[PBEsol] SrRuO3 (Pnma): volume of the unit cell = 237.2 Å³, number of formula units Z = 4
[PBEsol] rhombohedral Ca2AsBr (R-3m): volume of the unit cell (hexagonal axes, Z = 3) = 329.0 Å³, volume per atom = 27.42 Å³
[PBEsol] tetragonal YTh intermetallic (P4/mmm): volume of the unit cell (Z = 1) = 61.13 Å³
[HSE06] orthorhombic Ru2In3Pb intermetallic (Fmmm): volume of the unit cell (24 atoms) = 512.6 Å³
[r2SCAN+U] monoclinic lithium cobalt chromium oxide (LiCo2CrO4) (P2/c): volume of the unit cell (16 atoms) = 147.4 Å³, volume per atom = 9.210 Å³
[HSE06] tetragonal Sc3Ti3W2Zn4 intermetallic (I4/mmm): volume of the unit cell = 419.2 Å³, number of formula units Z = 2, volume per atom = 17.47 Å³
[r2SCAN] monoclinic Ag3Rh3Cu6Al4 intermetallic (Cm): volume of the unit cell (Z = 2) = 436.7 Å³
[EAM (force field)] monoclinic AgAl3 intermetallic (P2/c): volume of the unit cell (8 atoms) = 133.4 Å³, volume per atom = 16.67 Å³
[HSE06] orthorhombic NbInSn intermetallic (Cmcm): volume of the unit cell = 246.7 Å³, number of formula units Z = 4
[r2SCAN] rhombohedral SbCN3 (R-3c): volume of the unit cell (hexagonal axes) = 289.8 Å³, number of formula units Z = 6
[PET-OMAD-S (machine-learned potential)] tetragonal Y5CN4 (I4/m): volume of the unit cell (20 atoms) = 291.9 Å³, volume per atom = 14.60 Å³
[r2SCAN] rhombohedral Cd7ZnSeTe7 (R3m): volume of the unit cell (hexagonal axes) = 1612 Å³, number of formula units Z = 3, volume per atom = 33.58 Å³
[PBEsol] rhombohedral Y3Pd2Sn7 intermetallic (R-3m): volume of the unit cell (hexagonal axes) = 867.9 Å³, number of atoms in the cell = 36
[PBE] trigonal GeSi5 (P3m1): volume of the unit cell (Z = 2) = 250.9 Å³, volume per atom = 20.90 Å³
[r2SCAN] Sr4Cu2Mn3O8Se2 (I4/mmm): volume of the unit cell = 534.7 Å³, number of formula units Z = 2
[r2SCAN+rVV10] rhombohedral lutetium bismuth oxide (LuBiO3) (R3c): volume of the unit cell (hexagonal axes, 30 atoms) = 446.7 Å³